According to r²SCAN, I9In4Rb5 (space group No. 164) has a unit-cell volume (18 atoms) of 850.5 Å³.
According to PET-OMat-S (machine-learned potential), hexagonal Gd2O3 (space group No. 164) has a unit-cell volume (Z = 1) of 72.34 Å³ and a volume per atom of 14.47 Å³.
According to PBEsol+SOC, CHf3N2 (space group No. 164) has a unit-cell volume (6 atoms) of 70.10 Å³.
According to r²SCAN, GeO4Si (space group No. 9) has a unit-cell volume of 883.7 Å³, a number of formula units Z of 8 and a volume per atom of 18.41 Å³.
At the HSE06 level, AlPd3Zn2 (space group No. 65) shows a unit-cell volume (Z = 2) of 170.6 Å³.
At the GGA-PBE level, GeSn (space group No. 164) shows a unit-cell volume (4 atoms) of 120.2 Å³.
At the SevenNet-l3i5 (machine-learned potential) level, Ga2InN3 (space group No. 36) shows a unit-cell volume of 312.8 Å³ and a number of atoms in the cell of 24.
At the r2SCAN+rVV10 level, LaLiO6Ti2 (space group No. 146) shows a unit-cell volume (hexagonal axes, 30 atoms) of 338.1 Å³ and a volume per atom of 11.27 Å³.
According to PET-OMAD-S (machine-learned potential), AlGaO3 (space group No. 8) has a unit-cell volume of 200.0 Å³ and a number of formula units Z of 4.
At the r²SCAN level, LaNi2Ge2 (space group P4/nmm) shows a unit-cell volume of 170.7 Å³ and a number of atoms in the cell of 10.
At the PET-MAD-S 1.6 (machine-learned potential) level, WIr (space group P4/mmm) shows a unit-cell volume (2 atoms) of 29.89 Å³ and a volume per atom of 14.95 Å³.
At the PET-OMat-S (machine-learned potential) level, CGeSi4 (space group No. 44) shows a unit-cell volume of 207.5 Å³ and a number of formula units Z of 2.
At the MACE-MPA-0 (machine-learned potential) level, Co6FePt7 (space group No. 123) shows a unit-cell volume of 190.5 Å³ and a number of formula units Z of 1.
According to SevenNet-l3i5 (machine-learned potential), Au (space group No. 139) has a unit-cell volume (2 atoms) of 36.91 Å³.
At the r2SCAN+rVV10 level, HgPt2Se3 (space group P-3m1) shows a unit-cell volume (Z = 2) of 251.5 Å³.
According to r²SCAN, Ge2NiPtZr2 (space group No. 115) has a unit-cell volume (6 atoms) of 109.1 Å³ and a volume per atom of 18.18 Å³.